Computed values

Compound & Symmetry & Case & Theory & Remark & Result \\
\hline
ilmenite-type magnesium metastannate & - & Li_Mg center & r2SCAN with HSE06 band edges & - & emission FWHM at 300 K for electron capture in charge state 0 0.66 eV \\
ordered CaSe0.5S0.5 & R-3m, #166 & - & r²SCAN & - & elastic stiffness constant C11 106 GPa; elastic stiffness constant C12 28.3 GPa; elastic stiffness constant C13 34.6 GPa; elastic stiffness constant C33 100 GPa; elastic stiffness constant C44 45.6 GPa; elastic stiffness constant C14 8.8 GPa \\
CaAg(010) on top of TiW(111) [bcc (111)] & - & - & r2SCAN+rVV10 & - & work of separation per unit area 2.43 J/m^2; shortest distance across the interface 2.92 angstrom; work function difference (CaAg minus TiW) -1.54 eV \\
Nb2B3(010) on top of ZnF2(110) & - & - & r2SCAN+rVV10 & this method failed a lab check: work of separation & work of separation per unit area 1.61 J/m^2 \\
CaGeO3 & C2/c & electrons & HSE06 + spin-orbit coupling & - & thermoelectric power at 600 K and a carrier density of 1e+18 cm⁻³ -477 μV K⁻¹; thermoelectric power at 600 K and a carrier density of 1e+19 cm⁻³ -282 μV K⁻¹; thermoelectric power at 600 K and a carrier density of 1e+20 cm⁻³ -113 μV K⁻¹ \\
BaAgAu2In & I-4m2, #119 & - & r²SCAN & - & atomic volume 25 Å^3/atom \\
ZrPdCuSn & F-43m, #216 & - & HSE06 & - & atomic volume 17 Å^3/atom \\
tin(IV) oxide & Pbcn, #60 & - & r²SCAN & - & √⟨u²⟩ per Cartesian component for Sn at 298 K 0.054 angstrom; √⟨u²⟩ per Cartesian component for O at 298 K 0.073 angstrom \\